DFT results

Calculations on interstitial V in brannerite-type CdV2O6 in C2/m (in the growth that favours it most) with r²SCAN with HSE06 band edges (remark: further charges may be stable) yield a formation energy with Fermi level at valence band top (charge +4) of -6.81 eV, a formation energy with Fermi level at valence band top (charge +3) of -4.83 eV, a formation energy with Fermi level at valence band top (charge +2) of -2.72 eV and a formation energy with Fermi level at valence band top (charge +1) of 0.26 eV.

Calculations on rorisite (CaClF) in P4/nmm with DFT-r2SCAN yield a field gradient Vzz (Ca) of 0.79 ×10²¹ V/m², a field gradient's asymmetry (Ca) of 0.00, a quadrupole coupling size (Ca) of 0.775 MHz, a highest NQR line (Ca) of 0.166 MHz, a field gradient Vzz (Cl) of -2.21 ×10²¹ V/m² and a field gradient's asymmetry (Cl) of 0.00.

Calculations on PtGeSe in Pca21 with HSE06 with spin–orbit coupling yield a undoped Seebeck coefficient (a, 600 K) of -188 μV/K, a undoped Seebeck coefficient (a, 900 K) of -130 μV/K, a undoped Seebeck coefficient (b, 600 K) of 23 μV/K, a undoped Seebeck coefficient (b, 900 K) of 4 μV/K, a undoped Seebeck coefficient (c, 600 K) of -405 μV/K and a undoped Seebeck coefficient (c, 900 K) of -257 μV/K.

With r²SCAN+rVV10, we obtain for C8H14ClN3O4S in P2_1, no. 4 a nearest neighbours (H–O) of 0.97 Å, a nearest neighbours (H–N) of 1.02 Å, a nearest neighbours (C–H) of 1.08 Å, a nearest neighbours (C–O) of 1.23 Å, a nearest neighbours (C–N) of 1.31 Å and a nearest neighbours (C–S) of 1.81 Å.

Calculations on TiTa3Si2 in Fmm2, no. 42 with DFT-r2SCAN yield a density of 11.29 g/cm³, an energy above competing phases of -8 meV/atom and a states at Fermi level of 0.59 per eV per atom.

With r²SCAN+U, we obtain for Pb2NiNpO8 in Cmmm a volume of 13 Å³ per atom.

Calculations on non-crystalline Ti0.8Zr0.2O2 with r²SCAN+rVV10 (remark: a learned potential made the glass) yield a Cahill-Pohl minimum thermal conductivity at 300 K of 1.2 W/(m K), a Cahill-Pohl minimum thermal conductivity at high temperature of 1.4 W/(m K), a longitudinal speed of sound of 6.39 km/s and a transverse speed of sound of 3.36 km/s.

Calculations on Sc6TiNb5O24 in P-1, no. 2 with DFT-r2SCAN yield a bulk modulus of 173 GPa.

Calculations on a H interstitial (H_i) in zircon-type ZrSiO4 with DFT-HSE06 yield a transition level above valence band (+1/-1) of 4.72 eV and a transition level below conduction band (+1/-1) of 1.73 eV.

With DFT-r2SCAN, we obtain for SrCa2Cu in P4/mmm a field gradient's asymmetry (Cu) of 0.00.

Calculations on SrPtPb in P213 with SCAN+rVV10 (remark: doubtful: it includes the strain energy of another functional's geometry) yield an energy of formation of -0.7 eV per atom.

Calculations on K2Hf3OF12 in R-3m with r²SCAN shifted to the HSE06 gap yield a refractive index at long wavelengths of 1.56, an electronic permittivity of 2.43, a refractive index at 589 nm of 1.57, a birefringence at long wavelengths of 0.008, a birefringence at 589 nm of 0.008 and a Abbe number of 86.